Calculated properties

When CsLaZnSe₃ (space group Cmcm, no. 63) is calculated with r2SCAN+rVV10, the formation energy from the elements is -1.68 eV atom⁻¹.

We ran r²SCAN on LiIn(CN₂)₂ (space group Pbcn, no. 60) and found that its computed E_g is 3.46 eV.

We ran HSE on Hf3ZrSe8 (space group R-3m) and found that its computed minimum direct band gap is 0.97 eV, its computed electronic band gap E_g with SOC included is 0.77 eV and its computed E_g^dir (with SOC) is 0.77 eV.

When La on Zr's site in ZrO2 (space group Pca21) is calculated with the study of a defect (r2SCAN, along one configuration coordinate), the defect luminescence FWHM at room temperature is 0.73 eV and the defect Huang-Rhys factor S is 17.8.

We ran r²SCAN on ordered Mg₀.₇₅Hg₀.₂₅S (space group Pmn2₁, no. 31) and found that its computed E_g is 2.67 eV.

We ran r²SCAN on ReIrAl₄ (space group F222, no. 22) and found that its modulus of rigidity (G) is 118.6 GPa and its E is 296 GPa.

When NaCuSi (space group Pnma) is calculated with r²SCAN, the modulus of rigidity (G) is 43 GPa and the E is 107 GPa.

When CaPtAl₂ (space group R3m, no. 160) is calculated with r²SCAN, the Ca 3d contribution to N(E_F) in states per eV per Ca atom is 0.36, the Pt 5d contribution to N(E_F) in states per eV per Pt atom is 0.16 and the Al 3p contribution to N(E_F) in states per eV per Al atom is 0.40.

When ZrSnO₄ (space group I4₁/a, no. 88) is calculated with r2SCAN shifted to the HSE06 gap, the direct optical absorption onset E_onset at 1 μm⁻¹ is 5.05 eV, the computed absorption threshold measured from the band-gap energy is 0.06 eV, the direct optical absorption onset E_onset at 10 μm⁻¹ is 5.49 eV, the direct absorption coefficient at 589 nm is 0.00 per μm and the maximum theoretical PV efficiency for a 0.5-micrometer-thick absorber (direct absorption only) is 0.0 %.

When Rh₅Pd (space group Cmmm, no. 65) is calculated with r²SCAN, the mean Rh Bader volume is 13.9 Å³ and the mean Pd Bader volume is 14.0 Å³.

We ran r²SCAN on Li2ZnGeSe4 (space group Pc) (at 600 K) and found that its lattice heat conductivity is 2.0 W m⁻¹ K⁻¹, its lattice thermal conductivity without isotope scattering is 2.0 W m⁻¹ K⁻¹, its κ_ph with boundary scattering for 100 nm grains is 1.4 W m⁻¹ K⁻¹, its phonon thermal diffusivity is 1.1 mm²/s, its constant-volume volumetric heat capacity ρc_v is 1.73 MJ/(m³ K) and its anharmonic linewidth/frequency (heat-capacity-weighted, %) is 4.4.

When BiSc₄Te₃ (space group Cmmm, no. 65) is calculated with r2SCAN+rVV10 (remark: metallic, and in good metals electrons carry most of the heat), the B/G is 1.91, the longitudinal sound velocity is 4.30 km/s, the transverse speed of sound is 2.39 km/s, the average sound velocity is 2.66 km/s, the T_D is 269 K and the amorphous limit of the lattice thermal conductivity is 0.58 W m⁻¹ K⁻¹.

When Ag3AlTe3 (space group P21/c) is calculated with r2SCAN+rVV10, the ΔE_hull is 98 meV per atom, the cohesive energy of the solid is 3.13 eV atom⁻¹, the density is 6.07 g/cm^3 and the ΔH_f (incl. SOC) is -0.156 eV atom⁻¹.

We ran MS2 on TiCo₂Sn (space group Fm3̄m, no. 225) (in the HfCo₂Sn lattice) and found that its computed E_g is 0.00 eV.

When a native Lu interstitial (Luᵢ) in Lu₂WO₆ (space group P2/c, no. 13) (under the most favorable growth conditions for the defect) is calculated with r2SCAN with HSE06 band edges, the defect formation energy at the valence band maximum (q = +3) is -4.74 eV and the defect formation energy at the valence band maximum (q = +2) is -1.32 eV.

When RuRh₆Ga (space group P4/mmm, no. 123) is calculated with r²SCAN, the plasma frequency ω_p is 5.37 eV, the square root of the mean-square Fermi velocity is 4.61 ×10⁵ m/s, the figure of merit ρ_0λ is 8.32 ×10⁻¹⁶ Ω m², the min. plasma freq. is 3.58 eV, the maximum plasma frequency is 6.07 eV and the resistivity × MFP along the best axis is 6.61 ×10⁻¹⁶ Ω m².

When Co₃AuO₆ (space group C2/m, no. 12) is calculated with r2SCAN+U, the formation energy from the elements is -0.85 eV atom⁻¹.

We ran r2SCAN+SOC on hole transport in NdAuGe (space group P6₃mc, no. 186) (remark: The undoped crystal's own electrons and holes change the coefficient by 10 μV/K or more up to 10²⁰ per cm³ at 300 K, up to 10²¹ at 600 K and up to 10²¹ at 900 K, and the second set's often at heavier doping and lower temperature too. Those values, of which some even have their sign reversed, hang on the overlap, and on giving electrons and holes the same relaxation time. r2SCAN can close a real gap) and found that its maximum power factor divided by relaxation time at room temperature is 0.36 ×10¹⁰ W/(m K² s), its maximum power factor divided by relaxation time at 600 K is 0.54 ×10¹⁰ W/(m K² s) and its maximum power factor divided by relaxation time at 900 K is 0.56 ×10¹⁰ W/(m K² s).

We ran r²SCAN on Ti₃Mo₂Au (space group P4/mmm, no. 123) and found that its mean Ti Bader volume is 10.5 Å³, its mean Mo Bader volume is 20.9 Å³ and its mean Au Bader volume is 23.4 Å³.

When Ba₆In₅N (space group R3̄c, no. 167) is calculated with r²SCAN, the modulus of rigidity (G) is 14.3 GPa, the E is 36.6 GPa, the ν is 0.28, the density is 5.35 g/cm^3, the B is 28.0 GPa and the elastic anisotropy index Aᵁ is 0.45.

When KBeTiS₃ (space group Cmcm, no. 63) is calculated with HSE, the computed minimum direct band gap is 1.62 eV.

When Mg₈FeGa₈Al₇O₃₂ (space group C2, no. 5) is calculated with r²SCAN (remark: the magnetic order is undecided), the total magnetic moment per atom is 0.09 μB/atom.

We ran r²SCAN on CaZrNi₂As₂ (space group P6₃/mmc, no. 194) and found that its mean Ca Bader volume is 13.7 Å³, its mean Zr Bader volume is 13.8 Å³, its mean Ni Bader volume is 15.9 Å³ and its mean As Bader volume is 23.0 Å³.

We ran r²SCAN on CaSeO4 (space group Cmce) (remark: without LO-TO splitting) and found that its top zone-centre optical mode is 920 cm-1.

When Zr₅C₄N (space group R3̄m, no. 166) is calculated with r²SCAN, the mean atomic volume is 12.9 Å³/atom.

We ran r2SCAN+rVV10 on SnTe₅ (space group P2/m, no. 10) and found that its modulus of rigidity (G) is 13 GPa and its E is 34 GPa.

We ran r²SCAN on In6P2As3Sb (space group P3m1) (remark: without LO-TO splitting) and found that its top zone-centre optical mode is 320 cm-1.

We ran r2SCAN+rVV10 on TlBaAsS₄ (space group P2₁/m, no. 11) (at T = 300 K) and found that its median heat-carrier MFP is 13 nm, its median v_g of heat-carrying phonons is 1.3 km/s and its κ-weighted median phonon relaxation time is 8.8 ps.

We ran r²SCAN on CuNb₂O₆ (space group P1̄, no. 2) (at T = 600 K) and found that its median heat-carrier MFP is 8.1 nm, its median v_g of heat-carrying phonons is 3.0 km/s and its κ-weighted median phonon relaxation time is 2.9 ps.

When a native O interstitial (Oᵢ) in Li₂O (space group Fm3̄m, no. 225) is calculated with r2SCAN with HSE06 band edges, the (+/0) donor level above the valence band is 0.89 eV, the (+/0) donor level below the conduction band is 5.77 eV, the (0/-) acceptor level above the valence band is 3.38 eV, the (0/-) acceptor level below the conduction band is 3.28 eV, the (-/2-) double acceptor level above the valence band is 3.82 eV and the (-/2-) double acceptor level below the conduction band is 2.84 eV.

We ran WC on Sc₂IrPd (space group P4/mmm, no. 123) and found that its N(E) within ~0.2 eV of E_F is 0.508 states/eV per atom and its Fermi velocity averaged over the Fermi surface is 5.317 10⁵ m/s.

We ran DFT-LDA on InAu₂Sb (space group P4/mmm, no. 123) and found that its mean atomic volume is 22.0 Å³/atom.